Computed values

formula & space group & theory & ratio of electrical conductivity to relaxation time at 900 K without doping [×10¹⁸ per Ω m s] \\
\hline
TlLuS$_{2}$ & #166 & HSE06+SOC & 0.00038 \\